We ran r²SCAN on MoP in Pnma and found that its mean Bader basin volume (Mo) is 13.4 Å³ and its mean Bader basin volume (P) is 15.7 Å³.
We ran r²SCAN on P on Si's site next to a vacancy of O in α-quartz SiO2 in P3221 and found that its binding energy (positive if they attract) (P_Si(+1) + v_O(0) → P_Si–v_O(+1)) is 0.59 eV and its binding energy (positive if they attract) (P_Si(0) + v_O(0) → P_Si–v_O(0)) is 1.43 eV.
When Na2AgPS4 in P21 is calculated with r²SCAN, the energy of formation is -0.76 eV per atom.
We ran r²SCAN on SnPuNa$_{2}$S$_{4}$ in P2/m and found that its energy of formation is -1.37 eV per atom.
We ran r2SCAN+rVV10 on a $\mathrm{Sb_{Cd}}$ center (site 2 of 6) in ZnCd$_{3}$S$_{3}$Te in P1 (1 in 12) (remark: doubtful: it includes the strain energy of another functional's geometry) and found that its substitution energy is 2.41 eV.
When V$_{3}$Nb$_{13}$ in Amm2 is calculated with r²SCAN, the mean Bader basin volume (Nb) is 18.1 Å³ and the mean Bader basin volume (V) is 14.4 Å³.
We ran HSE on Be$_{3}$SeS$_{2}$ in Imm2 and found that its calculated least direct gap is 3.76 eV, its calculated band gap with spin-orbit coupling is 3.59 eV, its density is 3.11 g/cm³ and its energy above competing phases is 11 meV/atom.
We ran HSE06+SOC on AlGaSb (87.5% Al)/In$_{0.6875}$Ga$_{0.3125}$As$_{0.4375}$Sb$_{0.5625}$ on a (001) GaSb substrate and found that its electron barrier from the first layer into the second is -1.057 eV, its hole barrier from the first layer into the second is -0.204 eV, its calculated first layer's gap is 1.394 eV and its calculated second layer's gap is 0.133 eV.
We ran r²SCAN on LaAuSn in F-43m (at 600 K) and found that its lattice thermal conductivity is 1.1 W/(m K), its isotopically pure lattice thermal conductivity is 1.1 W/(m K), its lattice thermal conductivity in 100 nm grains is 0.75 W/(m K), its lattice thermal diffusivity is 0.76 mm²/s, its isochoric heat capacity is 1.46 MJ/(m³ K) and its heat capacity weighted anharmonic linewidth percent of frequency is 5.4.
We ran GGA-PBEsol on a neutral $\mathrm{He_{i}}$ center in NbFr$_{2}$SeBr$_{5}$ in I4mm (36-atom cell, from the pure elements) and found that its defect formation energy is 0.21 eV.
When PbBi2Te4 on In2Se3-tet is calculated with r2SCAN+rVV10 with HSE06 band edges (remark: this method failed a lab check: barrier for holes), the hole barrier from the lower sheet into the upper is 0.0934 eV.
We ran r2SCAN+U+rVV10 on CsNiI3 in P63/mmc and found that its mean Bader basin volume (Cs) is 39.4 Å³, its mean Bader basin volume (Ni) is 12.4 Å³ and its mean Bader basin volume (I) is 44.4 Å³.
When a $\mathrm{V_{N}}$ center in Cs$_{2}$PdN$_{12}$ in P2$_{1}$/c (site 4e at 0.16 0.68 0.63) is calculated with r2SCAN with HSE06 band edges (remark: Its formation energy is below zero at every Fermi level, so either the crystal takes up this defect in bulk, or a competing phase that would limit it isn't listed), the transition level above valence band (+1/0) is 1.56 eV, the transition level below conduction band (+1/0) is 1.44 eV, the transition level above valence band (0/-1) is 2.69 eV and the transition level below conduction band (0/-1) is 0.31 eV.
When mobile electrons in chalcopyrite CdGeP$_{2}$ is calculated with r2SCAN+SOC, the Seebeck coefficient at 300 K (doping 1e+18 per cm³) is -214 μV/K, the Seebeck coefficient at 300 K (doping 1e+19 per cm³) is -81 μV/K, the Seebeck coefficient at 300 K (doping 1e+20 per cm³) is -99 μV/K and the Seebeck coefficient at 300 K (doping 1e+21 per cm³) is -52 μV/K.
When SnIn$_{2}$ZnBa in I4mm is calculated with r²SCAN, the electron phonon coupling lambda is 0.30, the three lowest branches share of lambda is 33 %, the superconducting temperature is 0.00 K, the superconducting temperature anisotropic is 0.00 K, the Sommerfeld coefficient with phonon enhancement is 3.2 mJ/(K² mol of formula units) and the states of both spins at Fermi level is 0.21 per eV per atom.
We ran r2SCAN+rVV10 on Rb$_{2}$PH in Pnma and found that its energy above hull is 0.0 meV/atom, its cohesive energy is 2.33 eV/atom and its density is 2.54 g/cm³.